r²SCAN run on Au1 Sr2 Zn2 [Amm2] finished: E_above_hull = 69 meV atom⁻¹, cohesive energy Ec = 2.40 eV per atom, DOS at EF = 0.68 per eV per atom, band-structure Sommerfeld coefficient γ_band = 8.00 mJ/(mol K²), density = 6.25 g/cm^3, formation enthalpy with spin-orbit coupling = -0.413 eV per atom
r²SCAN run on ScPdIn2 [Cmcm] finished: E_above_hull = 38 meV atom⁻¹, cohesive energy Ec = 3.87 eV per atom, DOS at EF = 0.41 per eV per atom, band-structure Sommerfeld coefficient γ_band = 3.84 mJ/(mol K²), density = 7.70 g/cm^3
r2SCAN+rVV10 run on Ce1 Ga2 Gd1 I2 [P3m1] finished: E_above_hull = 1 meV atom⁻¹, cohesive energy Ec = 4.14 eV per atom, DOS at EF = 0.07 per eV per atom, band-structure Sommerfeld coefficient γ_band = 1.02 mJ/(mol K²), density = 6.32 g/cm^3
r²SCAN run on NpCo2B6 [Immm] finished: E_above_hull = 0.0 meV atom⁻¹, cohesive energy Ec = 6.14 eV per atom, DOS at EF = 0.23 per eV per atom, band-structure Sommerfeld coefficient γ_band = 4.86 mJ/(mol K²), density = 8.83 g/cm^3, formation enthalpy with spin-orbit coupling = -0.467 eV per atom
r²SCAN run on Al4 Cu2 Ir1 [Cmmm] finished: E_above_hull = 0.0 meV atom⁻¹, cohesive energy Ec = 4.71 eV per atom, DOS at EF = 0.23 per eV per atom, band-structure Sommerfeld coefficient γ_band = 3.85 mJ/(mol K²), density = 7.07 g/cm^3, formation enthalpy with spin-orbit coupling = -0.523 eV per atom
r²SCAN run on Mn12 N5 [P-31m] finished: E_above_hull = 44 meV atom⁻¹, cohesive energy Ec = 4.08 eV per atom, DOS at EF = 0.44 per eV per atom, band-structure Sommerfeld coefficient γ_band = 17.7 mJ/(mol K²), density = 6.20 g/cm^3
r2SCAN+rVV10 run on C1 Ta4 Te8 [Pbam] finished: E_above_hull = 0.0 meV atom⁻¹, cohesive energy Ec = 5.15 eV per atom, DOS at EF = 0.33 per eV per atom, band-structure Sommerfeld coefficient γ_band = 10.1 mJ/(mol K²), density = 8.67 g/cm^3, formation enthalpy with spin-orbit coupling = -0.444 eV per atom
r²SCAN run on Fe1 Pd6 Y1 [P4/mmm] finished: E_above_hull = 31 meV atom⁻¹, cohesive energy Ec = 4.66 eV per atom, DOS at EF = 0.55 per eV per atom, band-structure Sommerfeld coefficient γ_band = 10.48 mJ/(mol K²), density = 10.28 g/cm^3
r²SCAN run on V2Ru3Pt3 [Pmmm] finished: E_above_hull = 7 meV atom⁻¹, cohesive energy Ec = 6.05 eV per atom, DOS at EF = 0.48 per eV per atom, band-structure Sommerfeld coefficient γ_band = 9.12 mJ/(mol K²), density = 14.76 g/cm^3, formation enthalpy with spin-orbit coupling = -0.394 eV per atom
r²SCAN run on As2 La1 Pt2 Sr1 [P-3m1] finished: E_above_hull = 0.0 meV atom⁻¹, cohesive energy Ec = 5.13 eV per atom, DOS at EF = 0.20 per eV per atom, band-structure Sommerfeld coefficient γ_band = 2.88 mJ/(mol K²), density = 9.17 g/cm^3, formation enthalpy with spin-orbit coupling = -1.310 eV per atom
r²SCAN run on Zn7Ga3 [C2/m] finished: E_above_hull = 57 meV atom⁻¹, cohesive energy Ec = 1.82 eV per atom, DOS at EF = 0.22 per eV per atom, band-structure Sommerfeld coefficient γ_band = 5.3 mJ/(mol K²), density = 7.05 g/cm^3
r²SCAN run on Pd4SbAs [Cmc21] finished: E_above_hull = 0.0 meV atom⁻¹, cohesive energy Ec = 4.05 eV per atom, DOS at EF = 0.27 per eV per atom, band-structure Sommerfeld coefficient γ_band = 3.78 mJ/(mol K²), density = 10.36 g/cm^3, formation enthalpy with spin-orbit coupling = -0.411 eV per atom
r²SCAN run on Zr7Zn [P4/mmm] finished: E_above_hull = 68 meV atom⁻¹, cohesive energy Ec = 5.18 eV per atom, DOS at EF = 1.10 per eV per atom, band-structure Sommerfeld coefficient γ_band = 20.80 mJ/(mol K²), density = 6.65 g/cm^3
r²SCAN run on Ga1 Mg1 Zr2 [P4/mmm] finished: E_above_hull = 117 meV atom⁻¹, cohesive energy Ec = 4.26 eV per atom, DOS at EF = 0.84 per eV per atom, band-structure Sommerfeld coefficient γ_band = 7.88 mJ/(mol K²), density = 5.75 g/cm^3
r²SCAN run on Ca2Au2Ge [C2/c] finished: E_above_hull = 77 meV atom⁻¹, cohesive energy Ec = 3.72 eV per atom, DOS at EF = 0.27 per eV per atom, band-structure Sommerfeld coefficient γ_band = 3.20 mJ/(mol K²), density = 8.11 g/cm^3, formation enthalpy with spin-orbit coupling = -0.746 eV per atom
r²SCAN run on Ag5 Cu1 [P4/mmm] finished: E_above_hull = 44 meV atom⁻¹, cohesive energy Ec = 3.00 eV per atom, DOS at EF = 0.26 per eV per atom, band-structure Sommerfeld coefficient γ_band = 3.72 mJ/(mol K²), density = 10.22 g/cm^3